[r²SCAN] KDyO2 in R-3m: unit-cell volume (hexagonal axes, Z = 3) = 191.8 Å³